Computed values

triclinic ZnInGaTe3S (#1), (001) face, terminated by a half layer of Ga over Te, from the bulk band edges; r2SCAN+rVV10; surface ionization potential: 5.82 eV
TlSn2Br5 (I4/mcm), (102) surface; r2SCAN+rVV10; surface ionization potential: 6.41 eV